Calculated properties

- TiMgN2(10-110) in R-3m, outermost layer N, subsurface MgTi: r2SCAN theoretical band gap energy at the crystal face 0.64 eV
- M-Ta3LiO8, O-site F (FO), 8f position, fractional coordinates 0.15, 0.05, 0.06, synthesis conditions most favouring the defect: r2SCAN with HSE06 band edges (remark: further charges may be stable) formation energy for EF in the middle of the band gap -1.31 eV
- Cd0.758Pb0.242Te in Cm, randomly substituted solid solution: r2SCAN+rVV10 (remark: The cell didn't keep the structure that is given, since its atoms moved up to 1.9 Å from their sites and it was strained by 10%, so its values are those of a distorted form) alloy formation energy relative to the end members -3.6 meV/atom, mixing enthalpy interaction parameter -0.040 eV per shared site, crystallographic density Dx 6.32 g/cc, V/V_Vegard − 1 -6.4 %
- Sc2Te3 in C2/m, mobile holes (h⁺): r2SCAN + SOC (remark: The undoped crystal's own electrons and holes change the coefficient by 10 μV/K or more up to 10¹⁹ per cm³ at 300 K, up to 10²⁰ at 600 K and up to 10²⁰ at 900 K, and the second set's often at heavier doping and lower temperature too. Those values, of which some even have their sign reversed, hang on the overlap, and on giving electrons and holes the same relaxation time. r2SCAN can close a real gap. HSE06 gives these bands a gap of 0.22 eV) Seebeck coefficient S at T = 300 K and doping concentration 1e+18 cm⁻³ -15 μV K⁻¹, Seebeck coefficient S at T = 300 K and doping concentration 1e+19 cm⁻³ 16 μV K⁻¹, Seebeck coefficient S at T = 300 K and doping concentration 1e+20 cm⁻³ 52 μV K⁻¹
- Pu2LaRb3Se6 in C2/m: r2SCAN+rVV10 magnetic polarization J 0.30 T
- Bi4MgO9 in P2/c: r2SCAN high-frequency dielectric constant 5.72, ε_ionic 16.4, optical index n 2.39, optical birefringence 0.178, normal-incidence reflectance below the band gap 0.168, electronic polarizability αe 29.1 Å³ per formula unit
- Ag2PdBa in Cmcm: r2SCAN worst-axis ρ0λ 31.7 ×10⁻¹⁶ Ω m²
- AlGa4Ir3 in P-4n2: r2SCAN G 80 GPa, tensile modulus 209 GPa
- CdAg2SiS2Se2 in Fmm2: PBEsol+D3(BJ) directional harmonic mean hole mass ⟨1/mh*⟩⁻¹ 0.672 m₀
- VCd28Li3Se32 in P-43m: r2SCAN+rVV10 E_form -0.74 eV per atom
- NaRhS2 in P-3m1: PET-OMat-S (machine-learned potential) G_VRH 34.32 GPa, Young's modulus (Voigt–Reuss–Hill average) 88.10 GPa, second-order elastic constant C11 143.1 GPa, second-order elastic constant C12 51.29 GPa, second-order elastic constant C13 37.45 GPa, second-order elastic constant C33 90.92 GPa
- In2Sc6CN in P4/mmm, (2+2) SL: PBEsol E_form -0.98 eV per atom
- In2BiTe4 in P4/nnc, evaluated at temperature T = 600 K: r2SCAN+rVV10 median free path of the heat carriers 24 nm, v_median of heat-carrying phonons 1.3 km/s, median lifetime of heat-carrying phonons 20 ps
- CdS in R3m: r2SCAN+rVV10 G 15.9 GPa, tensile modulus 44.0 GPa, Poisson's ratio 0.38, crystallographic density Dx 4.79 g/cc, bulk modulus B 63.0 GPa, Ranganathan–Ostoja-Starzewski anisotropy index 0.24 [observed: CdS (P63mc): Young's modulus 42 GPa; CdS (greenockite, P63mc): density 4.824 g/cm³ (calculated from cell, X-ray cell), bulk modulus 62.7 GPa (single crystal, 298 K, adiabatic); CdS (hexagonal, P63mc): shear modulus 15 GPa (polycrystal, 293 K), Poisson's ratio 0.38 (293 K, polycrystal average from single-crystal data)]
- monoclinic Ga2O3, vacancy–H complex (V_Ga–H_i): r2SCAN (remark: v_Ga–H_i can rearrange into a lower defect) metastable acceptor ionization energy (0/-1) 0.36 eV
- CdMg2K3H9 in P-3m1: r2SCAN energy above hull (E_hull) 28 meV/atom, atomisation energy per atom 2.14 eV per atom, crystallographic density Dx 2.43 g/cc
- Sc2Te in I4/mmm: HISS frequency of the lowest Γ-point optical mode (negative values denote imaginary frequencies) 92.38 1/cm
- CaLuCuTe3 in P21/m: r2SCAN+rVV10 Lu 5d orbital occupancy per atom 2.0, Lu 4f orbital occupancy per atom 14, centre of gravity of the occupied Lu 4f states with respect to the top of the valence band -5.51 eV, Cu 3d orbital occupancy per atom 9.8, centre of gravity of the occupied Cu 3d states with respect to the top of the valence band -2.44 eV, Te 5s orbital occupancy per atom 1.8
- TaNb2Si6 in C222: PBEsol frequency of the lowest Γ-point optical mode (negative values denote imaginary frequencies) 127.4 1/cm, electron-phonon coupling constant λ 0.364, electron MFP at 300 K 7.414 nm
- Hf2NbAl in P4/mmm: r2SCAN CIELAB lightness L* 79, CIELAB red-green coordinate a* 1, CIELAB b* -2, chroma C* 2
- Ru2SrBGe2 in P4/mmm, neutral vacancy on the B sublattice (VB), supercell of 24 atoms: PBEsol D(E) averaged from about 0.4 eV below to about 0.4 eV above EF 0.324 states/eV per atom
- BiSnSb in P3m1: r2SCAN+rVV10 absolute value of eQV_zz/h at the antimony nucleus 24.4 MHz, highest Sb NQR frequency 7.33 MHz
- Sn7Mg12Ba2(11-20) in P-3, outermost layer a half layer of Ba2Sn, subsurface Mg, from the bulk band edges: HSE06 surface ionization energy 3.09 eV
- MoCsH2Br8 in P-1: r2SCAN+U+rVV10 energy above hull (E_hull) 66 meV/atom, crystallographic density Dx 4.25 g/cc